At the r²SCAN, harmonic, at constant volume level, ordered Mg0.8Zn0.2S [R3m, no. 160] shows a Cv (r2SCAN, harmonic, T = 298 K) of 43.8 J/(mol K).